{"formula": "Ba2ZnO2F2", "sg": "I4/mmm", "xc": "DFT-r2SCAN", "unit cell volume (Z = 2) [Å³]": 229.6}
{"formula": "La5Bi4Se", "sg": "#71", "xc": "DFT-r2SCAN", "unit cell volume (Z = 2) [Å³]": 705.2}
{"formula": "Au4Zn2In", "sg": "#166", "xc": "DFT-r2SCAN", "unit cell volume (hexagonal axes) [Å³]": 383.0, "number of formula units Z": 3, "volume per atom [Å³]": 18.24}
{"formula": "MoTiC2", "sg": "P-6m2", "xc": "DFT-r2SCAN", "unit cell volume [Å³]": 47.55, "number of atoms in the cell": 4}
{"formula": "ordered Ga0.25In0.25Al0.5N", "sg": "#12", "xc": "SCAN+rVV10", "unit cell volume [Å³]": 153.5, "number of atoms in the cell": 16, "volume per atom [Å³]": 9.596}
{"formula": "CaGeF6", "sg": "#148", "xc": "DFT-r2SCAN", "unit cell volume (hexagonal axes) [Å³]": 340.8, "number of formula units Z": 3}
{"formula": "CsLi2Cl2I", "sg": "#11", "xc": "r2SCAN+SOC", "unit cell volume (Z = 2) [Å³]": 380.6, "volume per atom [Å³]": 31.72}
{"formula": "h-BN", "sg": "P63/mmc", "xc": "rVV10", "unit cell volume [Å³]": 36.43, "number of formula units Z": 2}
{"formula": "Ca3Fe2B4C4AsP", "sg": "#41", "xc": "DFT-r2SCAN", "unit cell volume (60 atoms) [Å³]": 765.6, "volume per atom [Å³]": 12.76}
{"formula": "K12WO6", "sg": "#229", "xc": "DFT-r2SCAN", "unit cell volume [Å³]": 1668, "number of formula units Z": 2}
{"formula": "AgIn2SbTe2", "sg": "#119", "xc": "DFT-r2SCAN", "unit cell volume [Å³]": 414.0, "number of formula units Z": 2}
{"formula": "Hf3VO8", "sg": "#38", "xc": "PET-OMat-S (machine-learned potential)", "unit cell volume (Z = 2) [Å³]": 262.0}
{"formula": "Mg3AgIn", "sg": "#221", "xc": "DFT-r2SCAN", "unit cell volume [Å³]": 316.2, "number of formula units Z": 3}
{"formula": "Li2GaBO4", "sg": "#31", "xc": "DFT-r2SCAN", "unit cell volume [Å³]": 140.2, "number of formula units Z": 2}
{"formula": "Ru4NiPd3P4", "sg": "#215", "xc": "BEEF-vdW", "unit cell volume [Å³]": 172.4, "number of atoms in the cell": 12}
{"formula": "TiGe2O6", "sg": "#5", "xc": "DFT-PBEsol", "unit cell volume [Å³]": 273.3, "number of formula units Z": 2, "volume per atom [Å³]": 15.19}